Calculated properties

Compound; Space group; Method; Electron mobility from full matrix elements [cm²/(V s)]; Hole mobility from full matrix elements [cm²/(V s)]
ordered ZnSe0.5S0.5; P-4m2, No. 115; full matrix elements in PBEsol, on HSE06's bands; 520; 62